Calculated properties

| compound | space group | functional | result |
|---|---|---|---|
| ZrTiSe4 | P2/m | rVV10 | volume of the conventional unit cell (6 atoms) 145.3 Å³ |
| Ba2BiTaO6 | R-3 | r2SCAN+D3(BJ)-ATM | volume of the conventional unit cell (hexagonal axes) 470.1 Å³; number of formula units Z 3; volume per atom 15.67 Å³ |
| BaRh2GeAs | Fmm2 | HISS | volume of the conventional unit cell 424.6 Å³; number of atoms in the cell 20 |
| alpha-bismuth sesquioxide | P21/c | r2SCAN | volume of the conventional unit cell 334.0 Å³; number of atoms in the cell 20 |
| In2AlGaP2As2 | C2 | PBEsol | volume of the conventional unit cell 383.7 Å³; number of formula units Z 2; volume per atom 23.98 Å³ |
| Nb3SnTe6 | P6322 | MACE-MPA-0 (machine-learned potential) | volume of the conventional unit cell 582.3 Å³; number of formula units Z 2 |
| C21H19P | P1 | r2SCAN+rVV10 | volume of the conventional unit cell 381.7 Å³; number of atoms in the cell 41; volume per atom 9.310 Å³ |
| In4SbPBi2 | I-4 | HSE06 | volume of the conventional unit cell 542.7 Å³; number of atoms in the cell 16 |
| Ra3SrO4 | Cmmm | PET-MAD-S 1.6+D3(BJ) (machine-learned potential) | volume of the conventional unit cell 345.0 Å³; number of formula units Z 2 |
| Tl2HgSiSe4 | I-42m | PBEsol | volume of the conventional unit cell 418.9 Å³; number of atoms in the cell 16 |
| Ag2CdGeSeTe3 | Cm | SG4 | volume of the conventional unit cell 474.3 Å³; number of formula units Z 2 |
| Tl2SrSnTe4 | I-42m | HSE06 | volume of the conventional unit cell 568.6 Å³; number of formula units Z 2 |
| Zr3GeP | Cmcm | r2SCAN | volume of the conventional unit cell 401.8 Å³; number of atoms in the cell 20 |
| AgGaSSe | R3m | r2SCAN+D3(BJ) | volume of the conventional unit cell (hexagonal axes, 24 atoms) 566.2 Å³ |
| Ag3UO4 | I4/mmm | MACE-MPA-0 (machine-learned potential) | volume of the conventional unit cell (16 atoms) 246.8 Å³; volume per atom 15.43 Å³ |
| vacancy-ordered double perovskite rubidium hexaiodopalladate(IV) | - | r2SCAN+rVV10 | volume of the conventional unit cell (Z = 4) 1379 Å³; volume per atom 38.30 Å³ |
| FeRuAg2O8 | I-4 | OFR2 | volume of the conventional unit cell 285.4 Å³; number of formula units Z 2 |
| Ti2ZrRuN4 | P-6m2 | PBEsol | volume of the conventional unit cell 81.79 Å³; number of formula units Z 1 |
| CoCuAl5 | Cm | LDA | volume of the conventional unit cell (14 atoms) 191.7 Å³ |
| CeAg3Bi2 | P-3m1 | r2SCAN | volume of the conventional unit cell (Z = 1) 149.0 Å³; volume per atom 24.83 Å³ |
| Na6OTe2 | P-3m1 | PET-OMat-S (machine-learned potential) | volume of the conventional unit cell 215.7 Å³; number of formula units Z 1; volume per atom 23.97 Å³ |
| InGaAlP3 | P3m1 | GFN1-xTB (tight binding) | volume of the conventional unit cell (6 atoms) 139.3 Å³; volume per atom 23.21 Å³ |
| Pb2BiTaO6 | R-3 | SevenNet-0 (machine-learned potential) | volume of the conventional unit cell (hexagonal axes) 469.3 Å³; number of formula units Z 3 |
| BaMg2P2O8 | P-3 | PBEsol | volume of the conventional unit cell 198.3 Å³; number of formula units Z 1; volume per atom 15.25 Å³ |